As2Ga2Sr (No. 166) by r2SCAN+rVV10 -> Sr 4d partial density of states at the Fermi level per eV per Sr atom 0.00, Ga 4s partial density of states at the Fermi level per eV per Ga atom 0.001, Ga 4p partial density of states at the Fermi level per eV per Ga atom 0.00, As 4s partial density of states at the Fermi level per eV per As atom 0.00, As 4p partial density of states at the Fermi level per eV per As atom 0.002
O6RuScSr2 (No. 225) by DFT-HSE06 -> optical dielectric constant 5.20, refraction index 2.28, birefringence 0.000, sub-bandgap reflectance 0.152, electronic polarizability 17.7 Å³ per formula unit
Ag5S (No. 65) by DFT-r2SCAN -> Vzz(S) -0.81 ×10²¹ V/m², (Vxx − Vyy)/Vzz at the S site 0.50, magnitude of e²qQ/h at the S site 1.35 MHz, highest zero-field quadrupole resonance frequency of the S nuclei 0.705 MHz
Mn3Sn (No. 225), (100) surface plane by DFT-r2SCAN -> E_surf 1.11 J/m^2
NiRu2Ti (No. 123) by HSE03 -> calculated band-gap energy 0.00 eV
ordered GaP0.25As0.5Sb0.25 (No. 82) by PET-OMAD-S (machine-learned potential) -> lowest Γ-point phonon frequency excluding acoustic modes (imaginary reported as negative) 74.73 cm-1, direction-averaged lattice contribution to the thermal conductivity at 300 K 19.32 W/m·K, 300 K lattice thermal conductivity (LTC) transverse to the c axis 20.20 W/m·K, c-axis lattice thermal conductivity at 300 K 17.57 W/m·K, average κL at 300 K (isotopically pure) 19.65 W/m·K
K2MnNp2Se6 (No. 12) by r2SCAN+rVV10 -> Vzz(K) -1.54 ×10²¹ V/m², (Vxx − Vyy)/Vzz at the K site 0.02, magnitude of e²qQ/h at the K site 2.25 MHz, highest zero-field quadrupole resonance frequency of the K nuclei 1.12 MHz, Vzz(Mn) -1.05 ×10²¹ V/m², (Vxx − Vyy)/Vzz at the Mn site 0.77
Sc2CSb (P63/mmc) by DFT-r2SCAN -> Vzz(Sb) -34.4 ×10²¹ V/m², (Vxx − Vyy)/Vzz at the Sb site 0.00, magnitude of e²qQ/h at the Sb site 451 MHz, highest zero-field quadrupole resonance frequency of the Sb nuclei 135 MHz
CHf3S3 (No. 11) by DFT-r2SCAN -> formation energy from the elements -1.61 eV per atom
C2Mo (No. 150) by DFT-r2SCAN -> mass density 7.48 g/cm3, decomposition energy ΔEd (compound minus competing phases) 222 meV atom⁻¹, cohesion energy 6.84 eV per atom, electronic density of states at the Fermi level N(EF) 0.23 per eV per atom
CrB-type YSi (Cmcm), -1.6% uniaxial strain along [100] by DFT-PBEsol (remark: without LO-TO splitting) -> highest optical phonon frequency at Γ 348 cm-1
Br5NbRb2Se (No. 107) by DFT-r2SCAN -> calculated band-gap energy 1.42 eV
CaO6W2 (No. 12) by r2SCAN+U shifted to the HSE06 gap -> refractive index in the long-wavelength limit 2.22, optical dielectric constant 4.92, n(589 nm) 2.36, double refraction at long wavelengths 0.445, double refraction for 589 nm light 0.644, direct-transition absorption onset at α = 1 × 10⁴ cm⁻¹ 1.84 eV
Ir5Pd (No. 65) by PBEsol+DMFT -> largest screened d-shell local moment in the paramagnetic phase 0.033 Bohr magnetons, largest instantaneous d-shell magnetic moment 0.850 Bohr magnetons, quasiparticle mass enhancement 1.011
Zr3N4 (Pnma) by AMSET without the carriers' screening of phonons (r2SCAN's bands fitted to HSE06's, with spin-orbit coupling) -> hole mobility at 600 K (AMSET) 12 cm²/Vs, AMSET-calculated p-type power factor maximized over carrier concentration at 600 K 3.5 μW/(cm K²), p-type Seebeck coefficient S (10¹⁹ cm⁻³, 600 K, AMSET) 324 μV/K, dimensionless figure of merit at 600 K, optimized over hole concentration, for an assumed phonon thermal conductivity 0.17, AMSET hole mobility along the second-best axis at 600 K 13 cm²/Vs, polar optical phonon scattering rate of holes in the pure crystal at 600 K 152.2 per ps
MgVRh (P4/nmm) by DFT-r2SCAN -> magnitude of e²qQ/h at the V site 0.142 MHz, highest zero-field quadrupole resonance frequency of the V nuclei 0.030 MHz, Vzz(Rh) -3.03 ×10²¹ V/m², (Vxx − Vyy)/Vzz at the Rh site 0.00